BEEF-vdW run on AgAlSeSO8 (space group C2/m), C2/m chemical order, 0% hetero-pairs (remark: doubtful: it includes the strain energy of another functional's geometry) finished: relative energy vs. Cm ordering = 2.195 meV atom⁻¹